First-principles data

compound & symmetry & system & functional & remark & result & expt. \\
\hline
CuZnI3 & C2221 & - & r2SCAN+rVV10 & - & formation energy -0.47 eV per atom & - \\
PdNb₂O₆ (palladium niobium oxide) & C2/c, #15 & temperature: 300 K & r2SCAN & - & median speed (heat carriers along the worst direction) 2.1 km/s; median lifetime (heat carriers along the worst direction) 13 ps & - \\
Rb₂Ni₂PtS₄ (rubidium nickel platinum sulfide) & Fmmm, #69 & - & r2SCAN & - & electron mass (along a) 1.4 m_e; electron mass (along c) 1.9 m_e; electron mass (along b) 2.0 m_e & - \\
CaCuGe (calcium copper germanide) & Pnma, #62 & - & r2SCAN & - & elastic constant (C44) 63.8 GPa; elastic constant (C55) 42.5 GPa; elastic constant (C66) 40.7 GPa & - \\
NiPt3Al4 & R3 & - & r2SCAN & - & elastic constant (C11) 312 GPa; elastic constant (C12) 143 GPa; elastic constant (C13) 135 GPa; elastic constant (C33) 299 GPa; elastic constant (C44) 83.1 GPa; elastic constant (C14) 6.5 GPa & - \\
Ti-Ni-Al compound TiNiAl₅ & Cm, #8 & - & rev-vdW-DF2 & - & density of states within about 0.4 eV of the Fermi level 0.533 states/eV per atom & - \\
GdPb3 & Pm-3m & - & r2SCAN & - & formation energy -0.38 eV per atom & formation enthalpy = -42.88 kcal/mol (AuCu3 type, 298 K, DTA) \\
antimony(III) sulfide & P2₁/c, #14 & - & rVV10 & - & lowest optical phonon at the zone centre (negative if imaginary) 25.50 cm⁻¹ & - \\
TlAgZrCl₆ (thallium silver zirconium chloride) & P3̄1c, #163 & - & r2SCAN+rVV10 & - & field gradient Vzz (Tl) 0.60 ×10²¹ V/m²; field gradient's asymmetry (Tl) 0.00; field gradient Vzz (Ag) 1.15 ×10²¹ V/m²; field gradient's asymmetry (Ag) 0.00; field gradient Vzz (Zr) -0.81 ×10²¹ V/m²; field gradient's asymmetry (Zr) 0.00 & - \\
GaMo₂C MAX phase & - & +2% biaxial strain in (0001), no Poisson relaxation & r2SCAN & - & lowest optical phonon at the zone centre (negative if imaginary) 75.77 cm⁻¹ & - \\
tulameenite (CuPt₂Fe) & - & (101) surface plane & r2SCAN & - & work function 4.57 eV & - \\
TiCo₂ on ZnO (101̄0) & - & - & r2SCAN with HSE06 band edges & this method failed its lab check & electron barrier -0.28 eV; hole barrier 2.78 eV & - \\
Hf-Ti-Ru compound HfTiRu₂ & Fm3̄m, #225 & - & PBEsol & - & volume 15.4 Å³ per atom & - \\
BaMg₂P₂O₈ (011̄5) & R3̄, #148 & top layer O, then O & r2SCAN & - & surface energy 0.88 J/m² & - \\
Rb₄GeP₄S₁₂ & C2/c, #15 & - & r2SCAN0 & - & calculated band gap 4.30 eV & Rb4GeP4S12 (monoclinic): band gap = 3.0 eV \\
Ba2Au3GaSb4 & P-4m2 & - & r2SCAN+rVV10 & - & bulk modulus 66 GPa & - \\
La₂Pd₃AlGe₄ (lanthanum palladium aluminum germanide) & P4̄m2, #115 & - & r2SCAN & - & plasma frequency 4.37 eV; rms Fermi velocity 6.42 ×10⁵ m/s; resistivity times mean free path 17.3 ×10⁻¹⁶ Ω m²; lowest plasma frequency 2.60 eV; highest plasma frequency 5.03 eV; resistivity times mean free path along best axis 13.5 ×10⁻¹⁶ Ω m² & - \\
Sc-Pd-Sn compound ScPd₃Sn & Cmcm, #63 & - & r2SCAN & - & states at the Fermi level per eV per atom of its element (Sc 3d) 0.64; states at the Fermi level per eV per atom of its element (Pd 4d) 0.18; states at the Fermi level per eV per atom of its element (Sn 5s) 0.049; states at the Fermi level per eV per atom of its element (Sn 5p) 0.46 & - \\
HgCd₂BeTe₄ (mercury cadmium beryllium telluride) & Pmc2₁, #26 & - & r2SCAN+rVV10 & - & volume 31.0 Å³ per atom & - \\
Na₂MnTi₂Te₆ (sodium manganese titanium telluride) & C2/m, #12 & - & HSE06 & - & calculated least direct gap 0.52 eV & - \\
Ba-Ca-Au compound BaCa₄Au₂ & P2₁/m, #11 & - & r2SCAN & - & formation energy -0.50 eV per atom & - \\
Hg₅Se₄Te & P3m1, #156 & - & Stillinger-Weber (force field) & - & elastic constant C44 15.93 GPa; Poisson's ratio (Hill average) 0.343; longitudinal speed of sound in a polycrystal 2.946 km/s; transverse speed of sound in a polycrystal 1.441 km/s; elastic Debye temperature 156.5 K & - \\
a-Te₀.₅₂Se₀.₃Sb₀.₁₈ & - & - & r2SCAN+rVV10 & a learned potential made the glass; this method failed its lab check; its conductivities tend to be low & Allen-Feldman thermal conductivity (600 K) 0.154 W/(m K) & - \\
C2/m TaAs₂ (201̄)/P6₂22 TaGe₂ (101̄0) & - & - & r2SCAN+rVV10 & - & work of separation 2.19 J/m²; shortest distance across 2.48 Å; contact potential 1.30 eV & - \\